First-principles data

Task: estimate the r2SCAN + spin-orbit coupling result for CH6MnN10 (P21/c).
Answer: magnetic anisotropy constant 0.025 MJ/m³ and magnetic anisotropy energy 0.030 meV per magnetic atom

Q: What does r2SCAN + spin-orbit coupling give for Co6NiPt5 (Immm)?
A: The magnetic anisotropy constant is 2.49 MJ/m³, the magnetic anisotropy field is 5.6 T, the magnetic hardness parameter is 1.57, the bound on the energy product is 250 kJ/m³ and the spin magnetisation is 1.12 T.

Task: estimate the r2SCAN + spin-orbit coupling result for ScTaCoRu (P4mm).
Answer: magnetic anisotropy constant -1.55 MJ/m³, magnetic anisotropy energy -0.60 meV per magnetic atom and spin magnetisation 0.21 T

Q: What does r2SCAN + spin-orbit coupling give for V3Ni4Ga2 (P-3m1)?
A: The magnetic anisotropy constant is -0.078 MJ/m³ and the magnetic anisotropy energy is -0.013 meV per magnetic atom.

Q: What does r2SCAN + spin-orbit coupling give for Cr2AlB2 MAB phase?
A: The magnetic anisotropy constant is 0.27 MJ/m³ and the magnetic anisotropy energy is 0.039 meV per magnetic atom.

Task: estimate the r2SCAN + spin-orbit coupling result for C6H12MnN8O4 (P-1).
Answer: magnetic anisotropy constant 0.034 MJ/m³ and magnetic anisotropy energy 0.063 meV per magnetic atom

Task: estimate the r2SCAN + spin-orbit coupling result for Cs2RbMn3Cl9 (R-3m).
Answer: magnetic anisotropy constant -0.11 MJ/m³ and magnetic anisotropy energy -0.091 meV per magnetic atom

Q: What does r2SCAN + spin-orbit coupling give for SrMn(AsO4)2 (C2/m)?
A: The magnetic anisotropy constant is 0.045 MJ/m³ and the magnetic anisotropy energy is 0.045 meV per magnetic atom.

Q: What does r2SCAN + spin-orbit coupling give for YBi2FeO6 (R3)?
A: The magnetic anisotropy constant is 0.13 MJ/m³ and the magnetic anisotropy energy is 0.11 meV per magnetic atom.

Q: What does r2SCAN + spin-orbit coupling give for MnFeSi2 (P4/mmm)?
A: The magnetic anisotropy constant is -0.036 MJ/m³, the magnetic anisotropy energy is -0.0093 meV per magnetic atom and the spin magnetisation is 0.19 T.

Q: What does r2SCAN + spin-orbit coupling give for Fe2Pd2Pt (Immm)?
A: The magnetic anisotropy constant is 1.09 MJ/m³, the magnetic anisotropy energy is 0.24 meV per magnetic atom, the magnetic hardness parameter is 0.94, the bound on the energy product is 306 kJ/m³ and the spin magnetisation is 1.24 T.

Q: What does r2SCAN + spin-orbit coupling give for Hf3Zr3MnTe2 (P-62m)?
A: The magnetic anisotropy constant is -1.35 MJ/m³, the magnetic anisotropy energy is -1.6 meV per magnetic atom and the spin magnetisation is 0.15 T.

Q: What does r2SCAN + spin-orbit coupling give for BaFeC (P4/nmm)?
A: The magnetic anisotropy constant is 0.56 MJ/m³ and the magnetic anisotropy energy is 0.21 meV per magnetic atom.

Q: What does r2SCAN + spin-orbit coupling give for Sr2MnMoN4 (Pmmn)?
A: The magnetic anisotropy constant is 0.16 MJ/m³ and the magnetic anisotropy energy is 0.13 meV per magnetic atom.

Task: estimate the r2SCAN + spin-orbit coupling result for CrFeAl4 (P4/mmm).
Answer: magnetic anisotropy constant 0.19 MJ/m³ and magnetic anisotropy energy 0.047 meV per magnetic atom

Task: estimate the r2SCAN + spin-orbit coupling result for CaLa3Co8P8 (P4/mmm).
Answer: magnetic anisotropy constant -0.69 MJ/m³ and spin magnetisation 0.11 T

Task: estimate the r2SCAN + spin-orbit coupling result for SrCaNi10 (Pmmm).
Answer: magnetic anisotropy constant 1.07 MJ/m³, magnetic anisotropy energy 0.11 meV per magnetic atom, magnetic anisotropy field 7.6 T, magnetic hardness parameter 3.29, bound on the energy product 25 kJ/m³ and spin magnetisation 0.35 T

Task: estimate the r2SCAN + spin-orbit coupling result for CaMn(SeO4)2 (R-3).
Answer: magnetic anisotropy constant -0.096 MJ/m³, magnetic anisotropy energy -0.091 meV per magnetic atom and spin magnetisation 0.39 T